First-principles data

Calculations on Nb2Mo2CN3 [P3m1, trigonal] (+2.4% [0001] uniaxial strain) with WC yield an electronic DOS in a window of about ±0.2 eV centered on the Fermi energy of 0.362 states/eV per atom.
With HSE06, we obtain for a thin film exposing the (11-20) face of CaNiSi2 (thickness ≈ 8 Å, indices referred to the ordered cell, Ba substituted for the outermost Ca) an electronic DOS in a window of about ±0.2 eV centered on the Fermi energy of 0.356 states/eV per atom.
Calculations on the (010) facet of ZrTiN [C2/m, monoclinic] (4.7 Å slab) with HSE06 yield an electronic DOS in a window of about ±0.2 eV centered on the Fermi energy of 0.547 states/eV per atom.
Calculations on V3Cr3Ge2 [Pmm2, orthorhombic] (+1.5% [010]/[001] shear strain) with LDA yield an electronic DOS in a window of about ±0.2 eV centered on the Fermi energy of 0.485 states/eV per atom.
With HSE06, we obtain for the (110) facet of CaYRh2 [P4/mmm, tetragonal] (7.1 Å slab) an electronic DOS in a window of about ±0.2 eV centered on the Fermi energy of 0.488 states/eV per atom.
Calculations on Rh4Ni2Pd3 [Immm] with r²SCAN yield an electronic DOS in a window of about ±0.2 eV centered on the Fermi energy of 0.893 states/eV per atom, a spin polarization ratio near the Fermi energy of -27.88 % and a maximum atom-resolved spin moment of 1.043 μB.
With HSE06, we obtain for TiMo2Al2 [P4/mbm] an electronic DOS in a window of about ±0.2 eV centered on the Fermi energy of 0.161 states/eV per atom.
Calculations on Sc3Hf2N4 [R-3m, rhombohedral] (uniaxial ε_[0001] = +1%, ε⊥ = 0) with r²SCAN+D3(BJ)-ATM yield an electronic DOS in a window of about ±0.2 eV centered on the Fermi energy of 0.314 states/eV per atom, a strain-induced change in total energy of 1.331 meV per atom and a σ_uniaxial (tensile > 0) of 3.198 GPa.
With PBEsol, we obtain for Ir2AgRu4 [Imm2, orthorhombic] (at 4 GPa) an electronic DOS in a window of about ±0.2 eV centered on the Fermi energy of 0.945 states/eV per atom.
Calculations on TiNb2Cr [P4/mmm, tetragonal] (constrained to the TiV2Cr lattice) with HSE06 yield an electronic DOS in a window of about ±0.2 eV centered on the Fermi energy of 0.715 states/eV per atom and an average band velocity magnitude at EF of 5.823 10⁵ m/s.
Calculations on platinum ditelluride [P-3m1, trigonal] ((0001) in-plane biaxial strain of -2.4%) with rev-vdW-DF2 yield an electronic DOS in a window of about ±0.2 eV centered on the Fermi energy of 0.428 states/eV per atom, an average band velocity magnitude at EF of 5.187 10⁵ m/s, a strain-induced change in total energy of 13.83 meV per atom and a mean biaxial stress (tension positive) of -3.528 GPa.
With PBEsol, we obtain for LaIrPdSb2 [P4/nmm, tetragonal] (-4.5% [001] uniaxial strain) an electronic DOS in a window of about ±0.2 eV centered on the Fermi energy of 0.438 states/eV per atom, a strain-induced change in total energy of 12.15 meV per atom and a σ_uniaxial (tensile > 0) of -3.774 GPa.
Calculations on Mn2SiMoC4 [P3m1, trigonal] with PBEsol yield an electronic DOS in a window of about ±0.2 eV centered on the Fermi energy of 0.478 states/eV per atom, a spin polarization ratio near the Fermi energy of 0.22 %, an isotropic shear modulus μ (Hill approximation) of 58.57 GPa, an E_Hill of 160.6 GPa, a second-order elastic constant C11 of 299.8 GPa and a second-order elastic constant C12 of 133.3 GPa.
With LAK, we obtain for Ru2Ni2GeSi [P4mm, tetragonal] an electronic DOS in a window of about ±0.2 eV centered on the Fermi energy of 0.337 states/eV per atom, a spin polarization ratio near the Fermi energy of -50.66 % and a maximum atom-resolved spin moment of 1.329 μB.
With r²SCAN, we obtain for the (010) facet of Pt2AuZn6 [C2/m, monoclinic] (7.6 Å slab) an electronic DOS in a window of about ±0.2 eV centered on the Fermi energy of 0.298 states/eV per atom.
With r²SCAN, we obtain for the (101) facet of rutile-type tungsten dioxide (9.4 Å slab) an electronic DOS in a window of about ±0.2 eV centered on the Fermi energy of 0.153 states/eV per atom.
Calculations on the (11-20) facet of Ru2PtNi [R3m, rhombohedral] (4.0 Å slab) with SOGGA yield an electronic DOS in a window of about ±0.2 eV centered on the Fermi energy of 1.614 states/eV per atom.
With LDA, we obtain for ScPd2Cu [I4/mmm] an electronic DOS in a window of about ±0.2 eV centered on the Fermi energy of 0.316 states/eV per atom and an average band velocity magnitude at EF of 6.448 10⁵ m/s.
Calculations on Y2Co2Cu [Immm, orthorhombic] (constrained to the Y2Ir2Cu lattice) with HSEsol yield an electronic DOS in a window of about ±0.2 eV centered on the Fermi energy of 0.504 states/eV per atom, a spin polarization ratio near the Fermi energy of -31.71 % and a maximum atom-resolved spin moment of 1.779 μB.
Calculations on Hf3ZrC2N2 [P4/mmm, tetragonal] with HSE06 yield an electronic DOS in a window of about ±0.2 eV centered on the Fermi energy of 0.196 states/eV per atom.
With r²SCAN+SOC, we obtain for HfZrC [Pmn21] (on the lattice of HfTiC) an electronic DOS in a window of about ±0.2 eV centered on the Fermi energy of 0.578 states/eV per atom.
With HSE06, we obtain for a (100) film of Au2Ag12In5 (about 13 Å thick (on the ordered crystal's own axes)) an electronic DOS in a window of about ±0.2 eV centered on the Fermi energy of 0.300 states/eV per atom.
Calculations on HfW2S2Se4 [P3m1] with LDA yield an electronic DOS in a window of about ±0.2 eV centered on the Fermi energy of 0.321 states/eV per atom.
Calculations on the (100) facet of MgLaY [I4mm, tetragonal] (9.4 Å slab) with HSEsol yield an electronic DOS in a window of about ±0.2 eV centered on the Fermi energy of 0.704 states/eV per atom.
With r²SCAN, we obtain for Ge3Si4C3 [R3m, rhombohedral] an electronic DOS in a window of about ±0.2 eV centered on the Fermi energy of 0.126 states/eV per atom.
With WC, we obtain for Y4CoCuS2 [Amm2, orthorhombic] ((001) in-plane biaxial strain of -3%) an electronic DOS in a window of about ±0.2 eV centered on the Fermi energy of 0.642 states/eV per atom, a strain-induced change in total energy of 24.85 meV per atom and a mean biaxial stress (tension positive) of -6.840 GPa.
Calculations on the (110) facet of Y2PdAg [P4/mmm, tetragonal] (14.9 Å slab) with HSE06 (remark: doubtful) yield an electronic DOS in a window of about ±0.2 eV centered on the Fermi energy of 0.558 states/eV per atom.
With HSE06, we obtain for MgPd2Ag [Fm-3m, cubic] an electronic DOS in a window of about ±0.2 eV centered on the Fermi energy of 0.175 states/eV per atom, an isotropic shear modulus μ (Hill approximation) of 30.07 GPa, an E_Hill of 82.85 GPa, a structural energy difference relative to the P4/mmm form of -2.65 meV per atom and a νH of 0.378.
Calculations on Ba2TiCuN [P4/mmm, tetragonal] with r²SCAN yield an electronic DOS in a window of about ±0.2 eV centered on the Fermi energy of 0.542 states/eV per atom.
Calculations on Ti7Mo [P4/mmm, tetragonal] with PBEsol yield an electronic DOS in a window of about ±0.2 eV centered on the Fermi energy of 1.869 states/eV per atom.
With WC, we obtain for VFeCoAu [Pmmm, orthorhombic] (remark: doubtful) an electronic DOS in a window of about ±0.2 eV centered on the Fermi energy of 0.767 states/eV per atom, an average band velocity magnitude at EF of 2.292 10⁵ m/s, a spin polarization ratio near the Fermi energy of -86.87 % and a maximum atom-resolved spin moment of 1.767 μB.
With r²SCAN, we obtain for Ti4O5 [I4/m, tetragonal] ((100) in-plane biaxial strain of +2%, no out-of-plane cell relaxation) an electronic DOS in a window of about ±0.2 eV centered on the Fermi energy of 0.469 states/eV per atom, a strain-induced change in total energy of 13.06 meV per atom and a mean biaxial stress (tension positive) of 9.899 GPa.